DFT results

Q: What does SCAN0 give for Na3AgAu2F6 in C2/m (remark: doubtful: it includes the strain energy of another functional's geometry)?
A: The formation energy referenced to the C2/m phases of NaAgF2 and NaAuF2 is -15.86 meV per atom.